Cs2AgRhCl6 [Fm-3m]; r2SCAN+rVV10; total spin moment 0.00 μB/formula unit
SrCd(CO3)2 [R-3]; r2SCAN; total spin moment 0.00 μB/formula unit
Y2GeO5 [C2/c]; r2SCAN; total spin moment 0.00 μB/formula unit
TiNbIn2 [P4/mmm]; r2SCAN; total spin moment 0.00 μB/formula unit